Simulation summary

| Crystal | Space group | Method | Result |
|---|---|---|---|
| tetragonal YIrGa5 | No. 123 | DFT-r2SCAN | energy above the ground-state hull 16 meV per atom; E_coh per atom 4.23 eV/atom; electronic DOS g(EF) 0.26 per eV per atom; Sommerfeld constant without mass enhancement 4.20 mJ/(mol K²); crystal density 8.25 g/cc; formation energy with SOC -0.594 eV/atom |
| monoclinic Sc6P3Se2S | No. 12 | DFT-r2SCAN | energy above the ground-state hull 13 meV per atom; E_coh per atom 5.41 eV/atom; electronic DOS g(EF) 0.38 per eV per atom; Sommerfeld constant without mass enhancement 10.7 mJ/(mol K²); crystal density 3.99 g/cc |
| tetragonal Zr3Cu2 | No. 123 | DFT-r2SCAN | energy above the ground-state hull 49 meV per atom; E_coh per atom 5.07 eV/atom; electronic DOS g(EF) 0.64 per eV per atom; Sommerfeld constant without mass enhancement 7.55 mJ/(mol K²); crystal density 7.18 g/cc |
| hexagonal NbVIr6 | No. 187 | DFT-r2SCAN | energy above the ground-state hull 24 meV per atom; E_coh per atom 7.33 eV/atom; electronic DOS g(EF) 0.36 per eV per atom; Sommerfeld constant without mass enhancement 6.80 mJ/(mol K²); crystal density 18.79 g/cc; formation energy with SOC -0.591 eV/atom |
| La6InBi | P4/mmm | DFT-r2SCAN | energy above the ground-state hull 44 meV per atom; E_coh per atom 4.03 eV/atom; electronic DOS g(EF) 1.21 per eV per atom; Sommerfeld constant without mass enhancement 22.72 mJ/(mol K²); crystal density 7.33 g/cc; formation energy with SOC -0.484 eV/atom |
| monoclinic Ta4Ni3Te16 | No. 12 | r²SCAN+rVV10 | energy above the ground-state hull 17 meV per atom; E_coh per atom 4.16 eV/atom; electronic DOS g(EF) 0.22 per eV per atom; Sommerfeld constant without mass enhancement 12.0 mJ/(mol K²); crystal density 8.00 g/cc; formation energy with SOC -0.326 eV/atom |
| rhombohedral Cu3GaTe4 | No. 160 | r²SCAN+rVV10 | energy above the ground-state hull 52 meV per atom; E_coh per atom 3.32 eV/atom; electronic DOS g(EF) 0.53 per eV per atom; Sommerfeld constant without mass enhancement 10.00 mJ/(mol K²); crystal density 6.22 g/cc; formation energy with SOC -0.140 eV/atom |
| tetragonal MgZr2In2 | No. 127 | DFT-r2SCAN | energy above the ground-state hull 114 meV per atom; E_coh per atom 3.83 eV/atom; electronic DOS g(EF) 0.43 per eV per atom; Sommerfeld constant without mass enhancement 5.05 mJ/(mol K²); crystal density 6.36 g/cc |
| orthorhombic MoGaAl4 | No. 36 | DFT-r2SCAN | energy above the ground-state hull 104 meV per atom; E_coh per atom 3.95 eV/atom; electronic DOS g(EF) 0.28 per eV per atom; Sommerfeld constant without mass enhancement 3.96 mJ/(mol K²); crystal density 4.95 g/cc |
| monoclinic Fe4Rh2Pd5 | No. 12 | DFT-r2SCAN | energy above the ground-state hull 77 meV per atom; E_coh per atom 4.66 eV/atom; electronic DOS g(EF) 0.59 per eV per atom; Sommerfeld constant without mass enhancement 15.4 mJ/(mol K²); crystal density 10.38 g/cc |
| tetragonal Sc2Pd9Zn | No. 123 | DFT-r2SCAN | energy above the ground-state hull 21 meV per atom; E_coh per atom 4.55 eV/atom; electronic DOS g(EF) 0.77 per eV per atom; Sommerfeld constant without mass enhancement 21.7 mJ/(mol K²); crystal density 10.06 g/cc |
| monoclinic Pd3Te2Se2 | No. 12 | DFT-r2SCAN | energy above the ground-state hull 84 meV per atom; E_coh per atom 3.41 eV/atom; electronic DOS g(EF) 0.46 per eV per atom; Sommerfeld constant without mass enhancement 7.56 mJ/(mol K²); crystal density 7.49 g/cc; formation energy with SOC -0.276 eV/atom |
| monoclinic Cs2KCu2Cl6 | No. 12 | r²SCAN+rVV10 | energy above the ground-state hull 49 meV per atom; E_coh per atom 3.29 eV/atom; electronic DOS g(EF) 0.62 per eV per atom; Sommerfeld constant without mass enhancement 16.2 mJ/(mol K²); crystal density 3.13 g/cc |
| tetragonal SrMg9Ir2 | No. 141 | DFT-r2SCAN | energy above the ground-state hull 32 meV per atom; E_coh per atom 2.86 eV/atom; electronic DOS g(EF) 0.41 per eV per atom; Sommerfeld constant without mass enhancement 11.6 mJ/(mol K²); crystal density 4.45 g/cc; formation energy with SOC -0.227 eV/atom |
| orthorhombic LaAu4Al | No. 65 | DFT-r2SCAN | energy above the ground-state hull 34 meV per atom; E_coh per atom 4.19 eV/atom; electronic DOS g(EF) 0.41 per eV per atom; Sommerfeld constant without mass enhancement 5.82 mJ/(mol K²); crystal density 12.92 g/cc; formation energy with SOC -0.674 eV/atom |
| monoclinic Ag6Zn5 | No. 12 | DFT-r2SCAN | energy above the ground-state hull 56 meV per atom; E_coh per atom 2.22 eV/atom; electronic DOS g(EF) 0.25 per eV per atom; Sommerfeld constant without mass enhancement 6.5 mJ/(mol K²); crystal density 9.08 g/cc |